Simulation summary

According to r2SCAN + SOC, AgZnInSe3 (Cm) (remark: The undoped crystal's own electrons and holes change the coefficient by 10 μV/K or more up to 10¹⁹ per cm³ at 600 K and up to 10¹⁹ at 900 K, and the second set's often at heavier doping and lower temperature too. Those values, of which some even have their sign reversed, hang on the gap, and on giving electrons and holes the same relaxation time. r2SCAN usually makes a gap too narrow. HSE06 gives these bands a gap of 0.93 eV) has an intrinsic S(300 K) along the σ_max axis of -235 μV/K, an intrinsic S(600 K) along the σ_max axis of -77 μV/K, an intrinsic S(900 K) along the σ_max axis of -29 μV/K, a 300 K undoped thermopower along the axis of second-highest σ of -593 μV/K, a 600 K undoped thermopower along the axis of second-highest σ of -306 μV/K and a 900 K undoped thermopower along the axis of second-highest σ of -224 μV/K. At the HSE06 + SOC level, Ba2Ca2As2O (I4/mmm, #139) shows an intrinsic Seebeck coefficient at 600 K of -100 μV/K and an intrinsic Seebeck coefficient at 900 K of -108 μV/K.